1. HfSr7N6 [Pbcn]: HSE06, with r2SCAN's spin-orbit correction computed absorber energy bandgap (Eg) in the photodiode 2.04 eV
2. CuBa2O2Cl [R-3m], wavelength: 248, thickness: 2000, diameter: 80, bias: 5, gap: HSE06, bands: semilocal, electron mobility: 11, permittivity: 11: HSE06, with r2SCAN's spin-orbit correction (remark: with an input set by hand) computed absorber energy bandgap (Eg) in the photodiode 3.94 eV
3. Zn2Na2O3 [P2_1/c]: HSE06, without spin-orbit coupling computed absorber energy bandgap (Eg) in the photodiode 2.70 eV